Computed values

PET-MAD-S 1.6 (machine-learned potential) gives Pb3CdS4 [R-3m] a unit-cell volume (hexagonal axes) of 599.4 Å³ and a number of formula units Z of 3.

PBEsol gives Sc2FeO3S [P-6m2] a unit-cell volume (Z = 1) of 99.76 Å³.